First-principles data

| Crystal | Symmetry | System | Functional | Remark | Result |
|---|---|---|---|---|---|
| β-Ga2O3 | C2/m | N on O's site next to interstitial Ga | r2SCAN meta-GGA | - | metastable (2+/3+) defect level above the top of the valence band -0.40 eV; metastable (0/+) defect level above the top of the valence band 2.85 eV |
| MnZnCa3O6 | #167 | substitutional lithium on the zinc site, 1 out of 4 | r2SCAN meta-GGA | not the ground state | length of lattice vector a 9.090 Å; c 10.56 Å; average distance from the dopant site to its 6 nearest neighbors 2.170 Å; change in cell volume per atom -0.564 % |